First-principles data

r²SCAN run on MgZn2S3 (Cmc21, No. 36) finished: Δa/a (%) per 1% ΔV/V = 0.35, per cent change in b-axis length for a unit-cell volume change of 1 per cent = 0.33, percent expansion of the c axis for 1% volume expansion = 0.32
r²SCAN run on YZn5 (P6/mmm) finished: Δa/a (%) per 1% ΔV/V = 0.36, percent expansion of the c axis for 1% volume expansion = 0.29
r²SCAN+U run on NiAu2F8 (P21/c) finished: Δa/a (%) per 1% ΔV/V = 0.14, per cent change in b-axis length for a unit-cell volume change of 1 per cent = 0.54, percent expansion of the c axis for 1% volume expansion = 0.31
r²SCAN run on NbRh (P4/mmm, No. 123) finished: Δa/a (%) per 1% ΔV/V = 0.36, percent expansion of the c axis for 1% volume expansion = 0.28
r²SCAN run on BaGa4O7 (P63/m, No. 176) finished: Δa/a (%) per 1% ΔV/V = 0.33, percent expansion of the c axis for 1% volume expansion = 0.35
r²SCAN run on high-temperature monoclinic bismuth orthophosphate finished: Δa/a (%) per 1% ΔV/V = 0.45, per cent change in b-axis length for a unit-cell volume change of 1 per cent = 0.16, percent expansion of the c axis for 1% volume expansion = 0.43
r²SCAN run on SrAg5 (P6/mmm, No. 191) finished: Δa/a (%) per 1% ΔV/V = 0.39, percent expansion of the c axis for 1% volume expansion = 0.22
r²SCAN run on BaAl4 (I4/mmm, No. 139) finished: Δa/a (%) per 1% ΔV/V = 0.36, percent expansion of the c axis for 1% volume expansion = 0.27
r²SCAN run on Cu3TaSe2S2 (Cmm2, No. 35) finished: Δa/a (%) per 1% ΔV/V = 0.29, per cent change in b-axis length for a unit-cell volume change of 1 per cent = 0.37, percent expansion of the c axis for 1% volume expansion = 0.34
r²SCAN run on La2InGe2 (P4/mbm, No. 127) finished: Δa/a (%) per 1% ΔV/V = 0.41, percent expansion of the c axis for 1% volume expansion = 0.18
r²SCAN+U run on MgNi2O4 (I41/a, No. 88) finished: Δa/a (%) per 1% ΔV/V = 0.37, percent expansion of the c axis for 1% volume expansion = 0.25
r²SCAN run on cobalt monoboride (Pnma, No. 62) finished: Δa/a (%) per 1% ΔV/V = 0.44, per cent change in b-axis length for a unit-cell volume change of 1 per cent = 0.29, percent expansion of the c axis for 1% volume expansion = 0.27
r²SCAN run on ordered NiGe0.5Si0.5 (P21/m, No. 11) finished: Δa/a (%) per 1% ΔV/V = 0.24, per cent change in b-axis length for a unit-cell volume change of 1 per cent = 0.31, percent expansion of the c axis for 1% volume expansion = 0.45
r²SCAN run on cobalt distannide (I4/mcm, No. 140) finished: Δa/a (%) per 1% ΔV/V = 0.31, percent expansion of the c axis for 1% volume expansion = 0.38
r²SCAN run on SrMgIn3 (I-4m2, No. 119) finished: Δa/a (%) per 1% ΔV/V = 0.36, percent expansion of the c axis for 1% volume expansion = 0.28
r²SCAN run on AgBiIn4S8 (R3m, No. 160) finished: Δa/a (%) per 1% ΔV/V = 0.34, percent expansion of the c axis for 1% volume expansion = 0.32
r²SCAN run on dimagnesium diborate (P-1, No. 2) finished: Δa/a (%) per 1% ΔV/V = 0.50, per cent change in b-axis length for a unit-cell volume change of 1 per cent = 0.24, percent expansion of the c axis for 1% volume expansion = 0.29
r²SCAN run on Ge(TeO3)2 (P21/c, No. 14) finished: Δa/a (%) per 1% ΔV/V = 0.14, per cent change in b-axis length for a unit-cell volume change of 1 per cent = 0.50, percent expansion of the c axis for 1% volume expansion = 0.36
r²SCAN run on LaNi2Si2 (I4/mmm, No. 139) finished: Δa/a (%) per 1% ΔV/V = 0.27, percent expansion of the c axis for 1% volume expansion = 0.46
r²SCAN+rVV10 run on MnAsSe4 (C2/m, No. 12) finished: Δa/a (%) per 1% ΔV/V = 0.77, per cent change in b-axis length for a unit-cell volume change of 1 per cent = 0.12, percent expansion of the c axis for 1% volume expansion = 0.10
r²SCAN run on Sr2Ti2As2OF2 (I4/mmm, No. 139) finished: Δa/a (%) per 1% ΔV/V = 0.20, percent expansion of the c axis for 1% volume expansion = 0.60
r²SCAN run on Fe6Ge2Si (P-62m, No. 189) finished: Δa/a (%) per 1% ΔV/V = 0.25, percent expansion of the c axis for 1% volume expansion = 0.51
r²SCAN run on ErNiSi3 (Cmmm) finished: Δa/a (%) per 1% ΔV/V = 0.35, per cent change in b-axis length for a unit-cell volume change of 1 per cent = 0.23, percent expansion of the c axis for 1% volume expansion = 0.42
r²SCAN run on dinickel boride (I4/mcm, No. 140) finished: Δa/a (%) per 1% ΔV/V = 0.29, percent expansion of the c axis for 1% volume expansion = 0.41
r²SCAN run on Ag2CdGeS4 (Pmn21) finished: Δa/a (%) per 1% ΔV/V = 0.43, per cent change in b-axis length for a unit-cell volume change of 1 per cent = 0.32, percent expansion of the c axis for 1% volume expansion = 0.25
r²SCAN run on TiAl2 (Cmmm, No. 65) finished: Δa/a (%) per 1% ΔV/V = 0.33, per cent change in b-axis length for a unit-cell volume change of 1 per cent = 0.32, percent expansion of the c axis for 1% volume expansion = 0.35
r²SCAN+U run on rutile vanadium(IV) oxide finished: Δa/a (%) per 1% ΔV/V = 0.36, percent expansion of the c axis for 1% volume expansion = 0.28
r²SCAN+rVV10 run on MgHg2S3 (Imm2, No. 44) finished: Δa/a (%) per 1% ΔV/V = 0.31, per cent change in b-axis length for a unit-cell volume change of 1 per cent = 0.32, percent expansion of the c axis for 1% volume expansion = 0.37
r²SCAN run on LaNiIn4 (Cmcm, No. 63) finished: Δa/a (%) per 1% ΔV/V = 0.30, per cent change in b-axis length for a unit-cell volume change of 1 per cent = 0.36, percent expansion of the c axis for 1% volume expansion = 0.34
r²SCAN run on ordered Ca2Ge0.5Si0.5 (R-3m, No. 166) finished: Δa/a (%) per 1% ΔV/V = 0.33, percent expansion of the c axis for 1% volume expansion = 0.33
r²SCAN run on AgCd2AlO4 (I-42m, No. 121) finished: Δa/a (%) per 1% ΔV/V = 0.06, percent expansion of the c axis for 1% volume expansion = 0.87